## BaSbSe2F (P-1, triclinic)
r2SCAN+rVV10 results
elastic constant (C45): 1.2 GPa
elastic constant (C46): 1.2 GPa
elastic constant (C56): 0.1 GPa

## BaRh(PO4)2 (C2/m, monoclinic)
DFT-r2SCAN results
elastic constant (C46): -7.9 GPa

## Cu3(TeO3)Cl3 (P-1, triclinic)
DFT-r2SCAN results
elastic constant (C24): 0.7 GPa
elastic constant (C25): 1.5 GPa
elastic constant (C26): 17.7 GPa
elastic constant (C34): 6.9 GPa
elastic constant (C35): 0.1 GPa
elastic constant (C36): 4.8 GPa

## NbPd2Al3 (P4/mmm, tetragonal)
DFT-r2SCAN results
elastic constant (C11): 251 GPa
elastic constant (C12): 105 GPa
elastic constant (C13): 147 GPa
elastic constant (C33): 193 GPa
elastic constant (C44): 105 GPa
elastic constant (C66): 63.8 GPa